First-principles data

DFT-r2SCAN gives Y4ZnGe3 (P4/mmm) a unit-cell volume of 180.0 Å³ and a number of formula units Z of 1. DFT-HSE06 predicts that GdGaO3 (Pnma) has a unit-cell volume of 224.4 Å³, a number of formula units Z of 4 and a volume per atom of 11.22 Å³. DFT-r2SCAN gives TlCu3S3 (Pm-3n) a unit-cell volume (14 atoms) of 267.3 Å³ and a volume per atom of 19.09 Å³. N12 predicts that SrMnBi2 (I-4m2) has a unit-cell volume (16 atoms) of 444.2 Å³. DFT-PBEsol predicts that Ga2Al2As3Bi (R3m) has a unit-cell volume (hexagonal axes) of 595.8 Å³ and a number of formula units Z of 3. PET-OMat-S (machine-learned potential) gives SrCaFeN2 (C2/m) a unit-cell volume (Z = 4) of 351.7 Å³. DFT-PBEsol predicts that BaCO3 (C2/m) has a unit-cell volume (20 atoms) of 309.4 Å³. DFT-PBE predicts that Ti9S10 (P-6m2) has a unit-cell volume (19 atoms) of 304.0 Å³. DFT-PBE predicts that La6Co12PdZn4 (Im-3m) has a unit-cell volume (46 atoms) of 795.3 Å³ and a volume per atom of 17.29 Å³. DFT-r2SCAN gives TaRh (P4/mmm) a unit-cell volume (2 atoms) of 31.22 Å³. HSEsol gives SiGe3 (R-3m) a unit-cell volume (hexagonal axes, 24 atoms) of 519.7 Å³. PET-OMat-S (machine-learned potential) gives Ge5S4Se (C2/m) a unit-cell volume of 413.5 Å³, a number of atoms in the cell of 20 and a volume per atom of 20.68 Å³. LAK gives MgHf2Ti (P4/mmm) a unit-cell volume of 87.22 Å³, a number of atoms in the cell of 4 and a volume per atom of 21.80 Å³. DFT-PBEsol gives K4Ga3AlSi4O16 (I-4) a unit-cell volume of 852.9 Å³ and a number of formula units Z of 2. r2SCAN+rVV10 predicts that SrPdCl6 (C2/c) has a unit-cell volume of 786.9 Å³ and a number of atoms in the cell of 32. DFT-PBEsol predicts that Zn8SSe7 (P3m1) has a unit-cell volume of 351.5 Å³ and a number of formula units Z of 1.